DFT results

Hg1 Mg2 Se4 Zn1 (#121) / r2SCAN+rVV10 / lattice thermal conductivity κ_a at 300 K from r2SCAN BTE calculations: 2.49 W/(m·K) / κ_ph(300 K) parallel to b from the Peierls–Boltzmann equation at the r²SCAN level: 2.49 W/(m·K) / lattice thermal conductivity along the c axis at 300 K (BTE, r2SCAN): 2.04 W/(m·K) / thermal-conductivity-weighted median phonon mean free path at 300 K from r2SCAN BTE calculations: 30.8 nm / κ_L (avg., isotopically pure, 300 K, r2SCAN-BTE): 2.39 W/(m·K) / τ_4ph⁻¹/τ_tot⁻¹ for heat-carrying modes (r2SCAN-BTE, T = 300 K): 26.0 %
Ni1 O2 Zn1 (#166) / HSE06 / computed electronic band gap: 3.32 eV
Fe1 Ni1 Se1 (#164) / rev-vdW-DF2 / magnetic moment: 0.90 μB/atom
Ba4 Ir1 O8 Ti1 (#65) / r2SCAN / magnetic moment: 0.00 μB/atom